First-principles data

crystal  symmetry  method  result
Zr₂NbN  P6₃/mmc, no. 194  DFT (r2SCAN)  unit cell volume 134.9 Å³; number of formula units Z 2; volume per atom 16.86 Å³
Hf2NiP  P21/m  DFT-PBEsol  unit cell volume (Z = 2) 126.3 Å³; volume per atom 15.78 Å³
LuYAl2O6  Pmn21  DFT (r2SCAN)  unit cell volume (20 atoms) 201.0 Å³
Sr₂AgCu₂V₃O₁₂  I4₁/a, no. 88  r²SCAN+U  unit cell volume 2043 Å³; number of atoms in the cell 160
cesium hexafluoroaurate(V)  R3̄, no. 148  DFT (r2SCAN)  unit cell volume (hexagonal axes, Z = 3) 426.5 Å³; volume per atom 17.77 Å³
Pd4SeS3  P-1  PET-MAD-S 1.6 (machine-learned potential)  unit cell volume 287.2 Å³; number of formula units Z 2
β-NaFeO2-type zinc germanium dinitride  -  optB88-vdW  unit cell volume 186.7 Å³; number of atoms in the cell 16
kesterite Cu₂ZnSnO₄  -  DFT-PBE  unit cell volume (16 atoms) 217.7 Å³
MgPdH  P2₁3, no. 198  DFT (r2SCAN)  unit cell volume 141.7 Å³; number of formula units Z 4
PtPb  P6₃/mmc, no. 194  DFT (LDA)  unit cell volume (4 atoms) 86.67 Å³; volume per atom 21.67 Å³
Sc₄Te₅S  P1̄, no. 2  DFT-PBEsol  unit cell volume 267.9 Å³; number of formula units Z 1
SrZnSi  P6₃/mmc, no. 194  hybrid DFT (HSE06)  unit cell volume 144.7 Å³; number of formula units Z 2
Mn2Fe2Pt11Ge5  R-3m  DFT-PBE  unit cell volume (hexagonal axes, Z = 3) 921.6 Å³; volume per atom 15.36 Å³
corundum-type chromium sesquioxide  -  rigid-ion Morse (force field)  unit cell volume (hexagonal axes) 294.6 Å³; number of atoms in the cell 30; volume per atom 9.818 Å³
Mg₃CaO₄  Pmmm, no. 47  DFT (r2SCAN)  unit cell volume 84.06 Å³; number of atoms in the cell 8
ScZr₂Ga  P4/mmm, no. 123  DFT (r2SCAN)  unit cell volume 81.84 Å³; number of atoms in the cell 4
Cd₄SeS₃  Amm2, no. 38  hybrid DFT (HSE06)  unit cell volume 443.7 Å³; number of formula units Z 2; volume per atom 27.73 Å³
TiH  F-43m  DFT (r2SCAN)  unit cell volume (Z = 4) 80.72 Å³
zinc-blende GaN  F-43m  optB88-vdW  unit cell volume (8 atoms) 94.99 Å³
Pb₂FeO₂F₂  I4/mmm, no. 139  PET-OMat-S (machine-learned potential)  unit cell volume 226.6 Å³; number of formula units Z 2; volume per atom 16.18 Å³
AgBrCl  P2/m  rVV10  unit cell volume (Z = 2) 158.0 Å³; volume per atom 26.33 Å³
CuAu-I-type MnPd  -  DFT (r2SCAN)  unit cell volume 29.46 Å³; number of formula units Z 1; volume per atom 14.73 Å³
GaAlS₃  R3c, no. 161  PET-OMat-S (machine-learned potential)  unit cell volume (hexagonal axes) 543.4 Å³; number of formula units Z 6
Ta₄AlC₂  Cmcm, no. 63  DFT (r2SCAN)  unit cell volume 386.1 Å³; number of atoms in the cell 28; volume per atom 13.79 Å³
zirconium silicon sulfide  P4/nmm, no. 129  DFT (r2SCAN)  unit cell volume 102.6 Å³; number of atoms in the cell 6
HfMnGe  Pnma, no. 62  DFT (r2SCAN)  unit cell volume 197.9 Å³; number of atoms in the cell 12
MgCdSe₂  P1, no. 1  DFT-PBEsol  unit cell volume (8 atoms) 210.9 Å³; volume per atom 26.36 Å³
palladium disulfide  Pnnm, no. 58  DFT (r2SCAN)  unit cell volume 106.7 Å³; number of atoms in the cell 6
Ba2LaTaO6  P21  hybrid DFT (HSE06)  unit cell volume 327.2 Å³; number of formula units Z 2
KPtO₆I  P312, no. 149  DFT (LDA)  unit cell volume (Z = 1) 134.9 Å³
MgAuIn  P42/mmc  DFT (r2SCAN)  unit cell volume (6 atoms) 134.9 Å³
TaTiCo₂  P2₁/m, no. 11  DFT (r2SCAN)  unit cell volume (Z = 2) 108.6 Å³